Computed values

beta-RuP4; HSE06; theoretical band gap: 1.92 eV; vs measured: band gap 0.64 eV (h, triclinic, powder, 400 to 550 K, thermal gap, twice the resistivity activation energy, resistivity vs temperature)
Cs2NiSe4 (C2/m, #12); r²SCAN+rVV10; cohesive energy: 3.23 eV/atom